Computed values

| Crystal | Space group | Theory | Remark | Result |
|---|---|---|---|---|
| BaPdGe | #198 | DFT (PBE) | - | magnetic moment 0.00 μB/formula unit |
| CdMn2WO6 | #2 | r2SCAN+U+rVV10 | - | net moment 0.00 μB/formula unit |
| FePt4 | #87 | r2SCAN meta-GGA | - | magnetic moment 4.81 μB per formula unit |
| CeZnCd | #194 | HSE06 hybrid DFT | another spin order may be lower | net magnetic moment 1.39 μB per formula unit |
| Fe3NiN | Pm-3m | r2SCAN meta-GGA | - | magnetic moment per formula unit 8.87 μB |
| AuVOSe | Pmm2 | r2SCAN meta-GGA | another spin order may be lower | total spin moment per formula unit 1.36 μB |
| Ti4Fe2As3 | #38 | v2-sregTM | other calculations of this phase find no net moment | net magnetic moment 3.50 μB per formula unit |
| Zn3Ni3Sb4O16 | P21/c | r2SCAN+U | the magnetic order is undecided | magnetic moment per formula unit 2.00 μB |
| MnSb | #194 | WC | - | total magnetic moment 2.85 μB/formula unit |
| KNaLa4Ge2Te3 | #156 | DFT (PBEsol) | - | magnetic moment 0.00 μB per formula unit |
| InIBr2 | #12 | optB86b-vdW | - | magnetic moment per formula unit 0.00 μB |
| MgAs2O6 | #60 | HSE06 hybrid DFT | - | net magnetisation per formula unit 0.00 Bohr magnetons |
| Ta2W2Re | I4/mmm | r2SCAN meta-GGA | - | total spin moment per formula unit 0.00 μB |
| NaMoO3 | Pm-3m | r2SCAN+rVV10 | the magnetic order is undecided | magnetic moment 0.17 μB/formula unit |
| calcite CaCO3 | #167 | r2SCAN meta-GGA | - | total spin moment 0.00 μB/formula unit |
| La3Zr5Ta2 | P21/m | r2SCAN meta-GGA | the magnetic order is undecided | net magnetic moment 0.08 μB/formula unit |
| Ti4SiC2 | #194 | r2SCAN meta-GGA | - | total spin moment 0.00 μB/formula unit |
| MgDyAlPb2 | #156 | r2SCAN meta-GGA | another spin order may be lower | total magnetic moment 4.60 μB per formula unit |
| HoCd2 | #191 | r2SCAN meta-GGA | other calculations of this phase find no net moment | net magnetic moment 4.08 μB per formula unit |
| Mn3GaVSe8 | #160 | r2SCAN meta-GGA | - | net magnetisation per formula unit 0.00 Bohr magnetons |
| Zr5MnSb2 | #140 | DFT-LDA | other calculations of this phase find no net moment | total spin moment per formula unit 1.02 μB |
| Mn2GaBi3 | #115 | HSE06 hybrid DFT | another spin order may be lower | net magnetisation per formula unit 8.02 Bohr magnetons |
| Cs2NaMnF6 | #12 | r2SCAN+U | - | net moment 4.0 μB/formula unit |
| Mg2SnS4 | #62 | r2SCAN meta-GGA | - | net magnetic moment 0.00 μB per formula unit |